With DFT (r2SCAN), we obtain for B2Cu2SSe3 [C2, no. 5] (at 600 K) a frequency below which heat is carried in 100 nm grains (50%) of 56 cm-1 and a frequency below which heat is carried in 100 nm grains (90%) of 157 cm-1.

Calculations on lead sulphide [P6_3mc, no. 186] (at 300 K) with r2SCAN+rVV10 yield a frequency below which heat is carried in 100 nm grains (50%) of 48 cm-1 and a frequency below which heat is carried in 100 nm grains (90%) of 155 cm-1.

Calculations on AgC2MgO6 [P-1, no. 2] (at 600 K) with DFT (r2SCAN) yield a frequency below which heat is carried in 100 nm grains (50%) of 88 cm-1 and a frequency below which heat is carried in 100 nm grains (90%) of 246 cm-1.

With r2SCAN+rVV10, we obtain for AlBa2ScSe5 [Cmc2_1, no. 36] (at 600 K) a frequency below which heat is carried in 100 nm grains (50%) of 46 cm-1 and a frequency below which heat is carried in 100 nm grains (90%) of 135 cm-1.

Calculations on O2ScTeY [P2_1/m, no. 11] (at 600 K) with DFT (r2SCAN) yield a frequency below which heat is carried in 100 nm grains (50%) of 77 cm-1 and a frequency below which heat is carried in 100 nm grains (90%) of 389 cm-1.

Calculations on Ge7Si9 [Pm, no. 6] (at 600 K) with DFT (r2SCAN) yield a frequency below which heat is carried in 100 nm grains (50%) of 80 cm-1 and a frequency below which heat is carried in 100 nm grains (90%) of 182 cm-1.

Calculations on In2O6VZn [P1, no. 1] (at 600 K) with r2SCAN+U yield a frequency below which heat is carried in 100 nm grains (50%) of 65 cm-1 and a frequency below which heat is carried in 100 nm grains (90%) of 198 cm-1.

With DFT (r2SCAN), we obtain for HgHo2O4 [C2/m, no. 12] (at 600 K) a frequency below which heat is carried in 100 nm grains (50%) of 55 cm-1 and a frequency below which heat is carried in 100 nm grains (90%) of 188 cm-1.